Q: What does DFT (r2SCAN) give for monoclinic W₂NbTaS₇O (Cm)?
A: The unit-cell volume is 443.2 Å³ and the number of atoms in the cell is 24.

Q: What does PET-OMat-S (machine-learned potential) give for orthorhombic WCoP (Pnma)?
A: The volume of the unit cell is 146.7 Å³, the number of atoms in the cell is 12 and the volume per atom is 12.23 Å³.

Task: estimate the DFT (r2SCAN) result for Mn6Pt9Ga4 (C2/m).
Answer: conventional cell volume 578.4 Å³ and number of formula units Z 2

Q: What does PBEsol+D3 give for rock-salt AgCl (Fm-3m)?
A: The volume of the conventional unit cell is 157.0 Å³ and the number of atoms in the cell is 8.